DFT results

- CuPt5P (No. 123): r2SCAN elastic constant (C11) 315 GPa, elastic constant (C12) 227 GPa, elastic constant (C13) 179 GPa, elastic constant (C33) 322 GPa, elastic constant (C44) 66.4 GPa, elastic constant (C66) 125 GPa
- Mg2Ag3Ga4 (C2/m): r2SCAN unscreened plasma energy of free electrons 6.72 eV, least unscreened plasma energy over polarisations 5.77 eV, lowest plasmon 12.62 eV, plasmonic quality −ε1/ε2 at 633 nm 1.2, sunlight absorbed by an opaque piece 20 %, daylight through a 10 nm film 18 %